First-principles data

chalcopyrite CdSiP2, neutral Si monovacancy, under silicon-rich conditions | DFT (r2SCAN) (remark: ends as P on Si's site beside a vacancy of P) | variation of the total magnetic moment 0.0 μB
monoclinic Y2Si2O7 (P21/m), neutral Si monovacancy, in the silicon-rich limit, 2e position at fractional coordinates 0.71, 0.25, 0.13 | DFT (r2SCAN) | variation of the total magnetic moment 0.0 μB
MnF4 (I41/a), neutral F vacancy, site 16f at 0.03 0.36 0.8, F-rich | r2SCAN+U | variation of the total magnetic moment 1 μB
orthorhombic GaLaBaO4 (P212121), neutral Ba monovacancy, under barium-rich conditions | DFT (r2SCAN) | variation of the total magnetic moment 0.0 μB
CaGeO3 perovskite (Pnma), neutral Ge vacancy, Ge-rich | DFT (r2SCAN) | variation of the total magnetic moment 0.0 μB
monoclinic MnSiO3 (C2/c), neutral Mn monovacancy, in the manganese-rich limit, 4e position at fractional coordinates 0, 0.74, 0.25 | r2SCAN+U | variation of the total magnetic moment 3 μB
LaBiO4 (C2/c), neutral La vacancy, La-rich | DFT (r2SCAN) (remark: ends as another defect, in which one Bi atom has moved into the empty site) | variation of the total magnetic moment 1 μB
tetragonal TiZr3Ba4O12 (I4mm), neutral Zr monovacancy, 4b position, fractional coordinates (0, 0.5, 0.25), zirconium-rich conditions | DFT (r2SCAN) | variation of the total magnetic moment 0.0 μB
orthorhombic Mn2YO5 (Pbam), neutral O monovacancy, 4h site at (0.15, 0.07, 0.5), O-rich conditions | r2SCAN+U | variation of the total magnetic moment 2 μB
cubic W2ZrO8 (P213), neutral W monovacancy, 4a position, fractional coordinates 0.59, 0.59, 0.59, tungsten-rich environment | DFT (r2SCAN) | variation of the total magnetic moment 0.0 μB
brannerite-type V2MgO6 (C2/m), neutral Mg monovacancy, under magnesium-rich conditions | DFT (r2SCAN) | variation of the total magnetic moment 0.0 μB
Mg2CdZnS4 (I-42m), neutral Mg vacancy, Mg-rich | DFT (r2SCAN) | variation of the total magnetic moment 0.0 μB
TaVO4 (I41md), neutral V vacancy, V-rich | r2SCAN+U | variation of the total magnetic moment -5 μB
CoCO3 (R-3c), neutral O vacancy, O-rich | r2SCAN+U | variation of the total magnetic moment 0.0 μB
hexagonal Fe2Se3O9 (P63/m), neutral Fe monovacancy, under iron-rich conditions | r2SCAN+U | variation of the total magnetic moment 4 μB
6H-Ru2NiBa3O9, neutral O monovacancy, 6h site at (0.52, 0.03, 0.25), O-rich conditions | r2SCAN+U | variation of the total magnetic moment 0.0 μB